Calculated properties

At the HSE06 + SOC level, free holes in Ag2SSnTe2 (space group Cmc2_1) shows a maximum power factor divided by relaxation time at 300 K of 9.7 ×10¹⁰ W/(m K² s), a maximum power factor divided by relaxation time at 600 K of 19 ×10¹⁰ W/(m K² s) and a maximum power factor divided by relaxation time at 900 K of 26 ×10¹⁰ W/(m K² s).
At the HSE06 + SOC level, CB electrons in Ag3PSe4 (space group I-42m) shows a maximum power factor divided by relaxation time at 300 K of 1.5 ×10¹⁰ W/(m K² s), a maximum power factor divided by relaxation time at 600 K of 7.5 ×10¹⁰ W/(m K² s) and a maximum power factor divided by relaxation time at 900 K of 18 ×10¹⁰ W/(m K² s).
At the r2SCAN + SOC level, holes in GaSiTe3 (space group P-31m) (remark: The undoped crystal's own electrons and holes change the coefficient by 10 μV/K or more up to 10¹⁸ per cm³ at 300 K, up to 10¹⁹ at 600 K and up to 10²⁰ at 900 K, and the second set's often at heavier doping and lower temperature too. Those values, of which some even have their sign reversed, hang on the gap, and on giving electrons and holes the same relaxation time. r2SCAN usually makes a gap too narrow. HSE06 gives these bands a gap of 0.42 eV) shows a peak τ-scaled power factor σS²/τ at 300 K under the constraint abs(S) ≥ 100 μV K⁻¹ of 4.7 ×10¹⁰ W/(m K² s).
At the HSE06 + SOC level, CB electrons in Bi2MgTe4 (space group R-3m) shows a peak τ-scaled power factor σS²/τ at 300 K under the constraint abs(S) ≥ 100 μV K⁻¹ of 2.5 ×10¹⁰ W/(m K² s), a peak τ-scaled power factor σS²/τ at 600 K under the constraint abs(S) ≥ 100 μV K⁻¹ of 5.6 ×10¹⁰ W/(m K² s) and a peak τ-scaled power factor σS²/τ at 900 K under the constraint abs(S) ≥ 100 μV K⁻¹ of 15 ×10¹⁰ W/(m K² s).
At the HSE06 + SOC level, free holes in NbRh2Sb2Y (space group Pmn2_1) shows a peak τ-scaled power factor σS²/τ at 300 K under the constraint abs(S) ≥ 100 μV K⁻¹ of 5.6 ×10¹⁰ W/(m K² s).
At the HSE06 + SOC level, free holes in MgSeO3·2H2O (space group P2_1/c) (remark: The holes are so heavy that they may hop rather than move in bands, which the calculation assumes) shows a maximum power factor divided by relaxation time at 300 K of 6.2 ×10¹⁰ W/(m K² s), a maximum power factor divided by relaxation time at 600 K of 8.3 ×10¹⁰ W/(m K² s) and a maximum power factor divided by relaxation time at 900 K of 7.5 ×10¹⁰ W/(m K² s).
According to r2SCAN + SOC, CB electrons in orthorhombic Br2Ca has a peak τ-scaled power factor σS²/τ at 300 K under the constraint abs(S) ≥ 100 μV K⁻¹ of 4.2 ×10¹⁰ W/(m K² s).
At the r2SCAN + SOC level, CB electrons in LaO9V3 (space group C222_1) (remark: The electrons are so heavy that they may hop rather than move in bands, which the calculation assumes) shows a maximum power factor divided by relaxation time at 300 K of 4.7 ×10¹⁰ W/(m K² s), a maximum power factor divided by relaxation time at 600 K of 5.2 ×10¹⁰ W/(m K² s) and a maximum power factor divided by relaxation time at 900 K of 5.2 ×10¹⁰ W/(m K² s).
At the r2SCAN + SOC level, holes in MgHgZn2S4 (space group I-42m) shows a peak τ-scaled power factor σS²/τ at 300 K under the constraint abs(S) ≥ 100 μV K⁻¹ of 18 ×10¹⁰ W/(m K² s).
At the r2SCAN + SOC level, CB electrons in GeO5Y2 (space group Pnma) shows a maximum power factor divided by relaxation time at 300 K of 2.8 ×10¹⁰ W/(m K² s), a maximum power factor divided by relaxation time at 600 K of 7.5 ×10¹⁰ W/(m K² s) and a maximum power factor divided by relaxation time at 900 K of 13 ×10¹⁰ W/(m K² s).
According to HSE06 + SOC, holes in CdP4 (space group P21/c) has a peak τ-scaled power factor σS²/τ at 300 K under the constraint abs(S) ≥ 100 μV K⁻¹ of 3.4 ×10¹⁰ W/(m K² s).
According to r2SCAN + SOC, CB electrons in barite-type BaO4Se has a maximum power factor divided by relaxation time at 300 K of 3.0 ×10¹⁰ W/(m K² s), a maximum power factor divided by relaxation time at 600 K of 8.1 ×10¹⁰ W/(m K² s) and a maximum power factor divided by relaxation time at 900 K of 14 ×10¹⁰ W/(m K² s).
At the HSE06 + SOC level, CB electrons in CuMgSe3Y (space group P2_1/m) shows a peak τ-scaled power factor σS²/τ at 900 K under the constraint abs(S) ≥ 100 μV K⁻¹ of 16 ×10¹⁰ W/(m K² s).
According to HSE06 + SOC, CB electrons in AsO6SrV (space group P-31c) has a maximum power factor divided by relaxation time at 300 K of 9.9 ×10¹⁰ W/(m K² s), a maximum power factor divided by relaxation time at 600 K of 17 ×10¹⁰ W/(m K² s) and a maximum power factor divided by relaxation time at 900 K of 22 ×10¹⁰ W/(m K² s).
According to r2SCAN + SOC, CB electrons in GePdS2Se (space group C2/m) has a maximum power factor divided by relaxation time at 300 K of 8.4 ×10¹⁰ W/(m K² s), a maximum power factor divided by relaxation time at 600 K of 30 ×10¹⁰ W/(m K² s) and a maximum power factor divided by relaxation time at 900 K of 50 ×10¹⁰ W/(m K² s).
At the HSE06 + SOC level, CB electrons in Al2As2Cs2O9 (space group P-1) shows a maximum power factor divided by relaxation time at 300 K of 2.8 ×10¹⁰ W/(m K² s), a maximum power factor divided by relaxation time at 600 K of 7.8 ×10¹⁰ W/(m K² s) and a maximum power factor divided by relaxation time at 900 K of 14 ×10¹⁰ W/(m K² s).
At the HSE06 + SOC level, free holes in rhombohedral Br3CsGe (space group R3m) shows a maximum power factor divided by relaxation time at 300 K of 1.5 ×10¹⁰ W/(m K² s), a maximum power factor divided by relaxation time at 600 K of 4.0 ×10¹⁰ W/(m K² s) and a maximum power factor divided by relaxation time at 900 K of 7.5 ×10¹⁰ W/(m K² s).
According to HSE06 + SOC, free holes in Ba5OSb2Se (space group P4/mmm) has a maximum power factor divided by relaxation time at 300 K of 3.7 ×10¹⁰ W/(m K² s), a maximum power factor divided by relaxation time at 600 K of 7.2 ×10¹⁰ W/(m K² s) and a maximum power factor divided by relaxation time at 900 K of 12 ×10¹⁰ W/(m K² s).
According to HSE06 + SOC, free holes in ordered Mg0.25Cd0.75Te (space group Amm2) has a maximum power factor divided by relaxation time at 300 K of 6.3 ×10¹⁰ W/(m K² s), a maximum power factor divided by relaxation time at 600 K of 18 ×10¹⁰ W/(m K² s) and a maximum power factor divided by relaxation time at 900 K of 31 ×10¹⁰ W/(m K² s).
At the r2SCAN + SOC level, CB electrons in Se4TeTi (space group Imma) (remark: The undoped crystal's own electrons and holes change the coefficient by 10 μV/K or more up to 10¹⁸ per cm³ at 300 K, up to 10²⁰ at 600 K and up to 10²⁰ at 900 K, and the second set's often at heavier doping and lower temperature too. Those values, of which some even have their sign reversed, hang on the gap, and on giving electrons and holes the same relaxation time. r2SCAN usually makes a gap too narrow. HSE06 gives these bands a gap of 0.45 eV) shows a maximum power factor divided by relaxation time at 300 K of 16 ×10¹⁰ W/(m K² s), a maximum power factor divided by relaxation time at 600 K of 39 ×10¹⁰ W/(m K² s) and a maximum power factor divided by relaxation time at 900 K of 53 ×10¹⁰ W/(m K² s).
At the r2SCAN + SOC level, CB electrons in HfMg3N6Ti2 (space group C2/m) (remark: The undoped crystal's own electrons and holes change the coefficient by 10 μV/K or more up to 10¹⁸ per cm³ at 900 K, and the second set's often at heavier doping and lower temperature too. Those values hang on the gap, and on giving electrons and holes the same relaxation time. r2SCAN usually makes a gap too narrow. HSE06 gives these bands a gap of 1.49 eV) shows a maximum power factor divided by relaxation time at 300 K of 12 ×10¹⁰ W/(m K² s), a maximum power factor divided by relaxation time at 600 K of 33 ×10¹⁰ W/(m K² s) and a maximum power factor divided by relaxation time at 900 K of 55 ×10¹⁰ W/(m K² s).
At the HSE06 + SOC level, free holes in Ba2FInO3 (space group P4/nmm) shows a maximum power factor divided by relaxation time at 300 K of 8.4 ×10¹⁰ W/(m K² s), a maximum power factor divided by relaxation time at 600 K of 15 ×10¹⁰ W/(m K² s) and a maximum power factor divided by relaxation time at 900 K of 22 ×10¹⁰ W/(m K² s).
According to HSE06 + SOC, CB electrons in F6Mg2Zn (space group Pnnm) has a maximum power factor divided by relaxation time at 600 K of 8.7 ×10¹⁰ W/(m K² s) and a maximum power factor divided by relaxation time at 900 K of 16 ×10¹⁰ W/(m K² s).
At the HSE06 + SOC level, CB electrons in AsFO4Ti (space group C2/c) shows a maximum power factor divided by relaxation time at 300 K of 14 ×10¹⁰ W/(m K² s), a maximum power factor divided by relaxation time at 600 K of 20 ×10¹⁰ W/(m K² s) and a maximum power factor divided by relaxation time at 900 K of 20 ×10¹⁰ W/(m K² s).